First-principles data

Within rev-vdW-DF2, Pt$_{5}$S$_{4}$I$_{2}$ (Immm) is found to have a theoretical E$_{g}$ of 0.0 eV.
Sc$_{2}$Se$_{2}$IBr (Pmm2) was studied in r²SCAN+rVV10, where its D$_{calc}$ equals 4.39 g/cm³, its decomposition energy ΔE$_{d}$ (compound minus competing phases) equals 4 meV per atom and its cohesive energy E$_{c}$ equals 4.64 eV atom⁻¹.
LiCuSb (F$\bar{4}$3m) was studied in r2SCAN meta-GGA, where its electrical resistivity at 300 K equals 8 micro-ohm cm.
Within DFT (PBE), Ga$_{3}$SbAs$_{2}$ (Imm2) (remark: doubtful: the gap is so narrow that the bands may be crossed or inverted) is found to have a theoretical E$_{g}$ of 0.1 eV.